Computed values

crystal, space group, system, method, result
Cd3Pb2STe4, #160, -, HSE06 hybrid DFT, volume 37.2 Å3/atom
Ca(ClO2)2, Ccce, at 300 K, r2SCAN+rVV10, a-axis lattice thermal conductivity of a single 100 nm grain 4.9 W/m·K; lattice thermal conductivity along the b axis within a single 100 nm grain 0.94 W/m·K; phonon thermal conductivity in the c direction inside one 100 nm grain 4.1 W/m·K